We ran DFT (r2SCAN) on the (11-20) surface of hexagonal copper monosulfide and found that its surface formation energy is 0.48 J m⁻².
We ran DFT (r2SCAN) on Ti2W (P-3m1) and found that its N_3d(E_F) of Ti in states/(eV·Ti atom) is 0.91 and its N_5d(E_F) of W in states/(eV·W atom) is 0.61.
We ran DFT (r2SCAN) on the (120) surface of AlGa2InO6 (Pna21, orthorhombic) and found that its surface formation energy is 1.58 J m⁻².
We ran DFT (r2SCAN) on Pb substituting for Sn (site 1 of 7) in Co2Sn13 (P-1) (1 in 26) and found that its lattice constant a is 6.857 Å, its cell parameter along the b axis is 6.916 Å, its c-axis length is 8.835 Å, its average nearest-neighbor distance at the 2-coordinate dopant site is 2.467 Å and its change in average atomic volume is 0.390 %.
We ran r²SCAN+U on cobalt chromate (CoCrO4) (Pnma, orthorhombic) and found that its E_above_hull is 63 meV per atom and its density is 3.88 g/cc. When CoCrO4 (phase not stated) is measured, the density is 4 g/cm³ (298 K).
When the (130) surface of AlCuNi (Cmcm, orthorhombic) (spin-paired calculation) is calculated with DFT (r2SCAN), the workfunction is 4.39 eV.
When V_O^{×} in manganese orthosilicate (Mn2SiO4) (Pnma, orthorhombic) (O-rich growth conditions, 4c site at fractional coordinates (0.05, 0.25, 0.71)) is calculated with r²SCAN+U, the defect formation energy is 5.83 eV.
We ran vdW-DF-C09 on Ag3KS2 (R-3m, rhombohedral) and found that its calculated band gap is 0.00 eV.
We ran hybrid DFT (HSE06) on Ag2AsCaPSr (P-3m1, trigonal) (+3% biaxial strain in (0001), no Poisson relaxation) and found that its calculated band gap is 0.36 eV.
We ran r²SCAN+rVV10 on the (101) surface of GeIn2Se (I-42d, tetragonal) (terminated by half a layer of In, with Ge beneath and, on the other side, terminated by half a layer of In, with Se beneath) and found that its surface energy γ̄ (mean of top and bottom surfaces) is 0.70 J m⁻² and its mean surface stress (f_xx + f_yy)/2 (tension positive) is 0.9 N/m.
We ran DFT (r2SCAN) on ScAlO3 (P63/mmc) and found that its magnetization M is 0.00 μB/atom.
We ran DFT-PBEsol on Mo3Re5 (P4/mmm, tetragonal) and found that its ΔE_f is 0.16 eV atom⁻¹.
When As4Cl3Nd5O12 (P2/c, monoclinic) is calculated with DFT (r2SCAN), the average Bader volume of Nd is 16.6 Å^3, the average Bader volume of As is 15.6 Å^3, the average Bader volume of O is 13.5 Å^3 and the average Bader volume of Cl is 28.3 Å^3.
When GeNdTi (P4/nmm, tetragonal) is calculated with DFT (r2SCAN) (remark: 4f moments left out), the logarithmic volume derivative of the magnetic moment is 0.01 and the incompressibility K is 78.3 GPa.
When Ba6F3N2O (C2/m, monoclinic) is calculated with DFT (r2SCAN), the g(E_F) is 0.20 per eV per atom.
We ran r²SCAN with HSE06 band edges on N_i in zinc cyanamide (ZnCN2) (I-42d, tetragonal) and found that its no-phonon line energy for hole trapping by the defect in charge state 0 is 2.76 eV and its reorganization energy for hole capture by the q = 0 defect is 2.77 eV.
We ran r²SCAN + spin-orbit coupling on CuPd2Rh (P4/mmm, tetragonal) and found that its net spin magnetization is 0.40 T.
We ran HLE17 on HfVSn3S10 (P3m1) and found that its magnetization M is 0.07 μB/atom.
When GaBP2 (P3m1) (-3% biaxial strain in the (0001) plane) is calculated with PET-OMAD-S+D3(BJ) (machine-learned potential), the volume is 14.4 A^3/atom.
When Ga_Ge in GST124 (GeSb2Te4) (R3m, rhombohedral) is calculated with r²SCAN+rVV10 with HSE06 band edges (remark: further charges may be stable), the (+1/−1) defect level above the top of the valence band is 0.04 eV and the (+1/−1) defect level below the bottom of the conduction band is 0.36 eV.
When O_i in tricalcium aluminate (Ca3Al2O6) (I4/mmm, tetragonal) is calculated with r²SCAN with HSE06 band edges (remark: further charges may be stable), the emission linewidth at 300 K for electron capture by the -1 charge state is 0.73 eV.
When As4HfNi4TiZr (Pm, monoclinic) is calculated with DFT (r2SCAN), the ΔE_f is -0.81 eV atom⁻¹.
We ran DFT (r2SCAN) on In3RuY4 (P4/mmm, tetragonal) and found that its ΔE_f is -0.57 eV atom⁻¹.
We ran r²SCAN+rVV10 on orthorhombic Zn2SnO4 (001) [spinel (100)] with an orthorhombic RuAs2 (101) overlayer and found that its work of separation (WoS) is 1.51 J m⁻² and its shortest interatomic distance across the interface is 1.89 Å.